With r2SCAN, we obtain for the (021) surface of Sc3Te (space group Cmcm) (ending in Sc over ScTe) an electron work function of 3.4 eV.

Calculations on ordered Sn₀.₂₅Si₀.₇₅ (space group P3̄m1, #164) with r2SCAN yield a lowest optical-branch frequency at the BZ center (negative for an imaginary mode) of 51.14 cm⁻¹, a directionally averaged lattice thermal conductivity κL at 300 K of 54.12 W m-1 K-1, a lattice thermal conductivity perpendicular to the c axis at 300 K of 62.85 W m-1 K-1, a κph ∥ c at 300 K of 36.68 W m-1 K-1 and an average κL at 300 K (isotopically pure) of 61.76 W m-1 K-1.

With BEEF-vdW, we obtain for Rb3CaY3Te7 (space group P3m1) an E_f of -1.4 eV atom⁻¹.

With r²SCAN+rVV10, we obtain for Y2TeSe (space group P63/mmc) a resistivity–mean free path product along the worst axis of 68.2 ×10⁻¹⁶ Ω m².

Calculations on Br8 Np1 Rb1 Zn2 (space group R3̄, #148) with r²SCAN+rVV10 yield a Np spin moment magnitude (with SOC) of 3.63 μB and a total spin magnetization with SOC of 3.88 μB per formula unit.

With r²SCAN+rVV10, we obtain for PbSe2 (space group P-3m1) a density of 7.79 g/cm^3, an energy above the convex hull of competing phases of 282 meV per atom, a cohesive energy Ec of 3.00 eV atom⁻¹ and a density of states at the Fermi energy of 0.60 per eV per atom.

With HSE06, we obtain for Ag3 In2 Sb1 Se6 (space group P3̄m1, #164) a theoretical electronic band gap of 0.0 eV.

With r²SCAN shifted to the HSE06 gap+SOC, we obtain for Ca3UP4 (space group P2/c) a refractive index (589 nm, 32° from c) of 3.59, a nb(589 nm) of 3.76 and a refractive index n at 52° from [100] (λ = 589 nm) of 3.87.

With r²SCAN+rVV10, we obtain for Ge1 Pt1 S4 (space group C2/m, #12) an E_above_hull of 12 meV per atom, a cohesive energy Ec of 4.18 eV atom⁻¹, a density of 5.61 g/cm^3 and a formation enthalpy with spin-orbit coupling of -0.432 eV atom⁻¹.

Calculations on In incorporated on the Hf sublattice in Ge1 Hf2 (space group I4/mcm, #140) (1 of 16 replaced) with LDA yield an average DOS within approximately ±0.4 eV of the Fermi level of 0.523 states/eV per atom.

With r2SCAN, we obtain for O6 Rb1 Sc1 Se2 (space group P6₃mc, #186) a powder SHG coefficient of 0.61 pm/V, a max. d_SHG (all polarizations parallel) of 1.04 pm/V and a Miller's rule coefficient Δ of 0.064 pm/V.

With r2SCAN, we obtain for Cs1 I1 O3 (space group R3m, #160) a lowest optical-branch frequency at the BZ center (negative for an imaginary mode) of 78.45 cm⁻¹.

With r2SCAN, we obtain for Ni2 Sb1 Te2 (space group P6₃/mmc, #194) a temperature coefficient of resistance (TCR) at 300 K of 0.35 % per K, a resistivity ρ at T = 77 K of 5.8 μΩ cm, an electrical resistivity ρ at 300 K of a 8 nm wire oriented along the most favourable of the three axes of 39 μΩ cm, a current-weighted MFP at 300 K of 7.7 nm, a Drude scattering time τ at 300 K of 14 fs and a Wiedemann–Franz electronic thermal conductivity at 300 K of 24 W m-1 K-1.

With r²SCAN+rVV10, we obtain for Pb2Cu3O2(NO3)2(SeO3)2 (space group Cmc21) an E_above_hull of 21 meV per atom, a cohesive energy Ec of 4.02 eV atom⁻¹, a density of 5.03 g/cm^3 and a formation enthalpy with spin-orbit coupling of -0.796 eV atom⁻¹.

Calculations on Co4 O8 Zn1 (space group C2/m, #12) (at a temperature of 300 K) with r²SCAN+U yield a median speed of heat-carrying phonons along the highest-κ direction of 3.4 km s⁻¹ and a median relaxation time of heat-carrying phonons along the highest-κ direction of 2.6 ps.

Calculations on Cu2 Pt1 Ti1 (space group P4/mmm, #123) with HSE06 (remark: doubtful: a missing or small moment may come from starting with too little spin, or none) yield a lowest optical-branch frequency at the BZ center (negative for an imaginary mode) of 103.2 cm⁻¹.